## monoclinic CrSrNaO₄ (space group P2₁/m, No. 11)
r2SCAN+U results
energy above hull: 26 meV/atom
density: 3.65 g/cm³